Simulation summary

Pt5Co [C2/m], at a pressure of 16 GPa by DFT-PBEsol => net magnetic moment μ 0.51 μB/atom
MnPt6Sb [P4/mmm] by DFT (r2SCAN) => net magnetic moment μ 0.00 μB/atom
TaAu4 [I4/mmm] by DFT-PBEsol => net magnetic moment μ 0.00 μB/atom
NpCrAgO6 [P-31c] by DFT (r2SCAN) => net magnetic moment μ 0.22 μB/atom
β-hexaboron monoxide by DFT (r2SCAN) => net magnetic moment μ 0.00 μB/atom
NiZnLa2S6 [Pc] by r²SCAN+rVV10 (remark: the magnetic order is undecided) => net magnetic moment μ 0.00 μB/atom
SnMn3Br8 [R-3m] by r²SCAN+U+rVV10 => net magnetic moment μ 0.00 μB/atom
pre-perovskite PbTiO3 [I4/m] by DFT (r2SCAN) => net magnetic moment μ 0.00 μB/atom
GaNi2Pd [P4/mmm], +1.6% biaxial strain in (110), no Poisson relaxation by revTPSS => net magnetic moment μ 0.21 μB/atom
MnCo2Si [Cmcm] by DFT (r2SCAN) => net magnetic moment μ 1.25 μB/atom; vs observed: MnCo2Si (L2_1 Heusler, Fm-3m): saturation moment per atom = 1.25 μB
AlGe [P6_3/mmc] by DFT (r2SCAN) => net magnetic moment μ 0.00 μB/atom
Pu2CeRb3O9 [Cm] by r²SCAN+U => net magnetic moment μ 0.00 μB/atom